Calculated properties

Within r²SCAN, AgCuNb [P4/nmm] is found to have a volume of the unit cell (Z = 2) of 94.20 Å³.
antifluorite Mg₂Ge [Fm3̄m] was studied in DFT-LDA, where its volume of the unit cell (Z = 4) equals 255.6 Å³.
Within r²SCAN, Y₄GeS₃ [R3̄m] is found to have a volume of the unit cell (hexagonal axes, Z = 3) of 537.1 Å³.
ZrHfO₄ [P4̄m2] was studied in PET-OMAD-S (machine-learned potential), where its volume of the unit cell (6 atoms) equals 65.85 Å³.
Cu₂ScMg [P6₃/mmc] was studied in r²SCAN, where its volume of the unit cell (8 atoms) equals 132.6 Å³.
Pd3Ge [Pm-3m] was studied in GGA-PBEsol, where its volume of the unit cell (Z = 1) equals 57.87 Å³.
Mo₂W [I4/mmm] was studied in SevenNet-l3i5 (machine-learned potential), where its volume of the unit cell equals 96.05 Å³ and its number of formula units Z equals 2.
GaCuSeTe [I2₁2₁2₁] was studied in vdW-DF3-opt2, where its volume of the unit cell (Z = 4) equals 395.5 Å³.